{"formula": "orthorhombic BaCaO2 (barium calcium oxide)", "sg": "Pnma, #62", "case": "potassium-for-barium substitution", "xc": "r²SCAN with HSE06 band edges", "remark": "further charges may be stable", "unpaired electrons (charge 0)": 1, "unpaired electrons (charge -1)": 0.00}
{"formula": "BaGeTeO6", "sg": "P-6c2", "case": "La on Ba's site", "xc": "r²SCAN with HSE06 band edges", "unpaired electrons (charge +1)": 0.00, "unpaired electrons (charge 0)": 1, "unpaired electrons (charge -1)": 0.00}
{"formula": "CdZn3Te4", "sg": "P-43m", "case": "Zn vacancy", "xc": "r²SCAN+rVV10 with HSE06 band edges", "remark": "further charges may be stable", "unpaired electrons (charge -1)": 1, "unpaired electrons (charge -2)": 0.00}
{"formula": "Sr4BiI5", "sg": "C2/m", "case": "Te on I's site, site 4i at 0.33 0 0.15", "xc": "r²SCAN+rVV10 with HSE06 band edges", "remark": "further charges may be stable", "unpaired electrons (charge 0)": 1, "unpaired electrons (charge -1)": 0.00}
{"formula": "rhombohedral BaSb2B2O7", "sg": "R32, #155", "case": "tellurium-for-antimony substitution", "xc": "r²SCAN with HSE06 band edges", "unpaired electrons (charge +1)": 0.00, "unpaired electrons (charge 0)": 1, "unpaired electrons (charge -1)": 0.00}
{"formula": "SiN2", "sg": "Pa-3", "case": "S on N's site", "xc": "r²SCAN with HSE06 band edges", "unpaired electrons (charge +1)": 0.00, "unpaired electrons (charge 0)": 1, "unpaired electrons (charge -1)": 0.00}
{"formula": "rhombohedral Cd4SeS3", "sg": "R3m, #160", "case": "native sulfur interstitial", "xc": "r²SCAN+rVV10 with HSE06 band edges", "unpaired electrons (charge +1)": 1, "unpaired electrons (charge 0)": 0.00}
{"formula": "trigonal InSiSe3", "sg": "P-31m, #162", "case": "arsenic-for-selenium substitution", "xc": "r²SCAN+rVV10 with HSE06 band edges", "unpaired electrons (charge +3)": 0.00, "unpaired electrons (charge +1)": 0.00, "unpaired electrons (charge 0)": 1, "unpaired electrons (charge -1)": 0.00}
{"formula": "orthorhombic PtP2O6", "sg": "Pmna, #53", "case": "chlorine-for-oxygen substitution, Wyckoff position 8i (0.11, 0.26, 0.83)", "xc": "r²SCAN with HSE06 band edges", "unpaired electrons (charge +1)": 0.00, "unpaired electrons (charge 0)": 1, "unpaired electrons (charge -1)": 0.00}
{"formula": "rhombohedral Ga3O3(PO4)", "sg": "R3m, #160", "case": "zinc-for-gallium substitution", "xc": "r²SCAN with HSE06 band edges", "remark": "further charges may be stable", "unpaired electrons (charge 0)": 1, "unpaired electrons (charge -1)": 0.00}
{"formula": "BeGeP2", "sg": "I-42d", "case": "interstitial P", "xc": "r²SCAN with HSE06 band edges", "unpaired electrons (charge +1)": 0.00, "unpaired electrons (charge 0)": 1, "unpaired electrons (charge -1)": 0.00}
{"formula": "tetragonal SrLaGaO4 (strontium lanthanum gallium oxide)", "sg": "I4mm, #107", "case": "lithium-for-strontium substitution", "xc": "r²SCAN with HSE06 band edges", "unpaired electrons (charge +1)": 0.00, "unpaired electrons (charge 0)": 1, "unpaired electrons (charge -1)": 0.00}
{"formula": "Lu3Ga5O12", "sg": "Ia-3d", "case": "F on O's site", "xc": "r²SCAN with HSE06 band edges", "remark": "further charges may be stable", "unpaired electrons (charge +1)": 0.00, "unpaired electrons (charge 0)": 1}
{"formula": "B3 BeSe", "case": "arsenic-for-selenium substitution", "xc": "r²SCAN with HSE06 band edges", "remark": "further charges may be stable", "unpaired electrons (charge 0)": 1, "unpaired electrons (charge -1)": 0.00}
{"formula": "orthorhombic RbKS (rubidium potassium sulfide)", "sg": "Pnma, #62", "case": "sulfur-site vacancy", "xc": "r²SCAN+rVV10 with HSE06 band edges", "remark": "further charges may be stable", "unpaired electrons (charge +2)": 0.00, "unpaired electrons (charge +1)": 1, "unpaired electrons (charge 0)": 0.00}
{"formula": "orthorhombic MgHf2O5 (magnesium hafnium oxide)", "sg": "Cmcm, #63", "case": "lithium-for-magnesium substitution", "xc": "r²SCAN with HSE06 band edges", "unpaired electrons (charge +2)": 1, "unpaired electrons (charge +1)": 0.00, "unpaired electrons (charge 0)": 1, "unpaired electrons (charge -1)": 0.00}
{"formula": "orthorhombic SrLaInO4 (strontium lanthanum indium oxide)", "sg": "Pca21, #29", "case": "lithium-for-strontium substitution", "xc": "r²SCAN with HSE06 band edges", "unpaired electrons (charge 0)": 1, "unpaired electrons (charge -1)": 0.00}
{"formula": "monoclinic SiO2", "sg": "Cc, #9", "case": "aluminum-for-silicon substitution, 4a site at (0, 0.13, 0)", "xc": "r²SCAN with HSE06 band edges", "remark": "further charges may be stable", "unpaired electrons (charge 0)": 1, "unpaired electrons (charge -1)": 0.00}
{"formula": "orthorhombic LiMg2InSe4 (lithium magnesium indium selenide)", "sg": "Pmn21, #31", "case": "antisite lithium on the magnesium sublattice", "xc": "r²SCAN+rVV10 with HSE06 band edges", "unpaired electrons (charge +1)": 0.00, "unpaired electrons (charge 0)": 1, "unpaired electrons (charge -1)": 0.00}
{"formula": "monoclinic Zn2TeS", "sg": "Cm, #8", "case": "chromium-for-zinc substitution, 2a site at (0, 0, 0)", "xc": "r²SCAN with HSE06 band edges", "unpaired electrons (charge +1)": 3, "unpaired electrons (charge 0)": 4, "unpaired electrons (charge -1)": 5}
{"formula": "cubic In2Ge2O7", "case": "nitrogen-for-oxygen substitution, 8a site at (0.12, 0.12, 0.12)", "xc": "r²SCAN with HSE06 band edges", "remark": "further charges may be stable", "unpaired electrons (charge 0)": 1, "unpaired electrons (charge -1)": 0.00}
{"formula": "monoclinic RbTaO3", "sg": "C2/m", "case": "Rb vacancy, site 4g at 0 0.23 0", "xc": "r²SCAN with HSE06 band edges", "unpaired electrons (charge +2)": 1, "unpaired electrons (charge +1)": 0.00, "unpaired electrons (charge -1)": 0.00}
{"formula": "frankdicksonite (BaF2)", "case": "interstitial lithium", "xc": "r²SCAN with HSE06 band edges", "remark": "further charges may be stable", "unpaired electrons (charge +1)": 0.00, "unpaired electrons (charge 0)": 1}
{"formula": "rhombohedral KPt2S3 (potassium platinum sulfide)", "sg": "R-3m, #166", "case": "platinum-site vacancy, 9e (0.5, 0, 0)", "xc": "r²SCAN with HSE06 band edges", "remark": "further charges may be stable", "unpaired electrons (charge +2)": 0.00, "unpaired electrons (charge +1)": 1, "unpaired electrons (charge 0)": 0.00, "unpaired electrons (charge -1)": 1, "unpaired electrons (charge -2)": 0.00}